Computed values

When SrFeP2O7 (P21/c) is calculated with r²SCAN+U, the unit cell volume (44 atoms) is 565.8 Å³. When CaV₂O₄ (P2₁/c, monoclinic) is calculated with r²SCAN+U, the unit cell volume (28 atoms) is 296.5 Å³ and the volume per atom is 10.59 Å³. We ran r²SCAN+rVV10 on TlGaZrCl₆ (P3̄1c, trigonal) and found that its unit cell volume is 550.4 Å³ and its number of formula units Z is 2. When Rb₂Co₂RhS₄ (Fmmm, orthorhombic) is calculated with r²SCAN, the unit cell volume (Z = 4) is 817.6 Å³. We ran LAK on CoGe₂ (Fm3̄m, cubic) and found that its unit cell volume (Z = 4) is 182.7 Å³. We ran GGA-PBEsol on Ta₃NbPd₄ (I4/mmm, tetragonal) and found that its unit cell volume (16 atoms) is 252.2 Å³ and its volume per atom is 15.76 Å³. When TaNb2 (Fd-3m) is calculated with PET-OMAD-S (machine-learned potential), the unit cell volume is 434.8 Å³, the number of atoms in the cell is 24 and the volume per atom is 18.12 Å³. When ScReC2 (P63/mmc) is calculated with r²SCAN, the unit cell volume (Z = 2) is 85.60 Å³. When Mo2S3Se (Pmm2) is calculated with PBE+D3(BJ), the unit cell volume is 214.7 Å³ and the number of formula units Z is 2. When ZnBe₃Te₄ (P4̄3m, cubic) is calculated with r²SCAN+rVV10, the unit cell volume is 191.2 Å³, the number of atoms in the cell is 8 and the volume per atom is 23.90 Å³. We ran GGA-PBEsol on Cd4FeOTe2Se2 (C2) and found that its unit cell volume (Z = 2) is 520.0 Å³. We ran HSE on Mg2Sc2Hf2O9 (P-3c1) and found that its unit cell volume is 347.1 Å³ and its number of formula units Z is 2.